CdZn₂Te₃ (Cc), Zn vacancy, Wyckoff 4a (0.0, 0.25, 0.5), at the chemical potential limit that most favors the defect by r²SCAN+rVV10 with HSE06 band edges → formation energy with Fermi level at valence band top (charge +3) 2.38 eV, formation energy with Fermi level at valence band top (charge +2) 2.16 eV, formation energy with Fermi level at valence band top (charge 0) 1.77 eV, formation energy with Fermi level at valence band top (charge -2) 2.53 eV
orthorhombic perovskite strontium zirconate (Pnma), Zr vacancy, in the growth regime where the defect forms most readily by r²SCAN with HSE06 band edges → formation energy with Fermi level at valence band top (charge -4) 13.21 eV
CaY₂ZrO₆ (R3), substitutional Mg on the Y site, Wyckoff 3a (0, 0, 0.22), at the chemical potential limit that most favors the defect by r²SCAN with HSE06 band edges → formation energy with Fermi level at valence band top (charge +2) 0.70 eV, formation energy with Fermi level at valence band top (charge 0) 1.94 eV, formation energy with Fermi level at valence band top (charge -1) 3.37 eV
Ba₂Ti₄O₉F₂ (C2/m), Ti vacancy, 4i site at (0.17, 0, 0.23), under the growth conditions most favorable for the defect by r²SCAN with HSE06 band edges → formation energy with Fermi level at valence band top (charge +2) 3.25 eV, formation energy with Fermi level at valence band top (charge +1) 4.02 eV, formation energy with Fermi level at valence band top (charge 0) 5.17 eV, formation energy with Fermi level at valence band top (charge -1) 6.66 eV, formation energy with Fermi level at valence band top (charge -4) 12.66 eV
K₂SrP₄O₁₂ (I4̄), substitutional Tm on the Sr site, in the growth regime where the defect forms most readily by r²SCAN with HSE06 band edges (remark: further charges may be stable) → formation energy with Fermi level at valence band top (charge +1) -3.78 eV
magnesium pyroborate (Mg₂B₂O₅) (P1̄), substitutional C on the O site, 2i site at (0.06, 0.86, 0.3), under the growth conditions most favorable for the defect by r²SCAN with HSE06 band edges (remark: further charges may be stable) → formation energy with Fermi level at valence band top (charge +1) 1.68 eV, formation energy with Fermi level at valence band top (charge 0) 3.80 eV, formation energy with Fermi level at valence band top (charge -1) 6.93 eV
Bi2Te2O5(TeO3)2 (P21/c), interstitial H, in the growth that favours it most by r²SCAN with HSE06 band edges (remark: further charges may be stable) → formation energy with Fermi level at valence band top (charge +1) -1.49 eV, formation energy with Fermi level at valence band top (charge -1) 4.46 eV
α-Ga₄GeO₈, Ge interstitial, in the growth regime where the defect forms most readily by r²SCAN with HSE06 band edges (remark: further charges may be stable) → formation energy with Fermi level at valence band top (charge +4) -8.43 eV, formation energy with Fermi level at valence band top (charge +2) -3.87 eV, formation energy with Fermi level at valence band top (charge 0) 3.81 eV
IrSb₂ (P2₁/c), substitutional Ge on the Sb site, 4e site at (0.16, 0.64, 0.32), most favorable growth conditions for the defect by r²SCAN with HSE06 band edges → formation energy with Fermi level at valence band top (charge 0) 0.51 eV, formation energy with Fermi level at valence band top (charge -1) 0.51 eV
Na2Ga2GeO6 (C2/m), O vacancy, site 8j at 0.22 0.16 0.69, in the growth that favours it most by r²SCAN with HSE06 band edges (remark: further charges may be stable) → formation energy with Fermi level at valence band top (charge +2) -3.57 eV, formation energy with Fermi level at valence band top (charge +1) -0.67 eV, formation energy with Fermi level at valence band top (charge 0) 2.50 eV
SrBe₃O₄ (P6̄2c), O vacancy, 2d site at (2/3, 1/3, 0.25), at the chemical potential limit minimizing the defect formation energy by r²SCAN with HSE06 band edges (remark: further charges may be stable) → formation energy with Fermi level at valence band top (charge +2) -6.17 eV, formation energy with Fermi level at valence band top (charge +1) -2.84 eV, formation energy with Fermi level at valence band top (charge 0) 1.29 eV
LiTlS (P4/nmm), Tl interstitial, in the growth regime where the defect forms most readily by r²SCAN+rVV10 with HSE06 band edges (remark: further charges may be stable) → formation energy with Fermi level at valence band top (charge +1) -0.04 eV, formation energy with Fermi level at valence band top (charge 0) 1.26 eV, formation energy with Fermi level at valence band top (charge -1) 2.52 eV